cubic Mo₄FeSe₈ in F-43m; PBEsol; unit cell volume (Z = 4) 1032 Å³
BaSr3Mg2Sb4 in Cm; vdW-DF; unit cell volume (20 atoms) 747.9 Å³
rhombohedral Zr₂RhZn₁₆ in R3m; r²SCAN; conventional cell volume (hexagonal axes, 57 atoms) 835.6 Å³
CuAgP2O4 in P1; PBEsol; volume of the unit cell (Z = 1) 117.4 Å³; volume per atom 14.68 Å³
TiIrAg2 in P4/mmm; SCAN; conventional cell volume (4 atoms) 62.42 Å³
Zr2AgGa in Pmm2; PBEsol; unit-cell volume (Z = 1) 75.06 Å³; volume per atom 18.77 Å³
rhombohedral CuAuGa₂Al₂ in R-3m; r²SCAN; cell volume V (hexagonal axes) 305.3 Å³; number of formula units Z 3
monoclinic TaSi₄C₃Ge₂ in Cm; PBEsol; cell volume 279.7 Å³; number of atoms in the cell 20
NiAs-type TiSe; r²SCAN; unit-cell volume (Z = 2) 72.24 Å³; volume per atom 18.06 Å³
orthorhombic Pt₃IrS₄ in Cmmm; r²SCAN; cell volume (16 atoms) 296.0 Å³
MgSnS2 in P4/mmm; PET-OMat-S (machine-learned potential); volume of the unit cell 87.55 Å³; number of atoms in the cell 4
trigonal GaGeSb in P-3m1; LDA; cell volume 156.6 Å³; number of atoms in the cell 6
orthorhombic Rh₂GaAs in Pmc2₁; r²SCAN; unit-cell volume 122.3 Å³; number of atoms in the cell 8
rhombohedral WS₂; PBE+D3(BJ); cell volume V (hexagonal axes, Z = 3) 156.3 Å³
tetragonal ScAlN₂ in P4/mmm; vdW-DF-C09; cell volume V 40.07 Å³; number of formula units Z 1
orthorhombic Sr₂ZrTiO₆ in Amm2; PBE; cell volume V 273.3 Å³; number of formula units Z 2
trigonal LiBiMnBr₆ in P-31c; r²SCAN+U+rVV10; cell volume 512.5 Å³; number of formula units Z 2
tetragonal BaSeO₄ in I4₁/amd; r²SCAN; conventional cell volume (24 atoms) 425.7 Å³
NiSe4 in R-3; r²SCAN+rVV10; volume of the conventional unit cell (hexagonal axes, 60 atoms) 1249 Å³
tetragonal CaSc₂Au₃ in P4/mmm; r²SCAN; unit-cell volume (6 atoms) 124.0 Å³
trigonal Ge₁₁C in P3m1; LDA; volume of the conventional unit cell (12 atoms) 246.7 Å³
tetragonal SiGe₉ in I-4m2; HSE06; cell volume 452.8 Å³; number of formula units Z 2
orthorhombic Li₂O in Cmcm; r²SCAN; cell volume V 304.2 Å³; number of formula units Z 12
orthorhombic LuScMn₄C₄ in F222; PBEsol; cell volume V (Z = 4) 425.8 Å³; volume per atom 10.64 Å³
triclinic KNa₃Ta₄Si₈O₂₈ in P1; r²SCAN; unit cell volume (44 atoms) 562.8 Å³
orthorhombic Pb₂SnSe₄ in Ama2; AM05; unit-cell volume (28 atoms) 812.5 Å³
cubic Hf₃CS₃ in I4₁32; r²SCAN; cell volume V 969.9 Å³; number of atoms in the cell 56
rhombohedral Ca₂AsBr in R-3m; HSE06+D3; cell volume V (hexagonal axes, 12 atoms) 321.8 Å³; volume per atom 26.82 Å³
trigonal Co₂ZrSi₆ in P-3m1; PET-OMAD-S (machine-learned potential); unit cell volume 129.1 Å³; number of atoms in the cell 9
monoclinic Cu₂CdSiSe₂S₂ in C2; r²SCAN; volume of the unit cell (Z = 2) 330.6 Å³
monoclinic Pd₈AuTe₂ in C2/m; r²SCAN; volume of the conventional unit cell (22 atoms) 371.6 Å³
HgZn3BeSe5 in P1; r²SCAN+rVV10; cell volume 224.6 Å³; number of formula units Z 1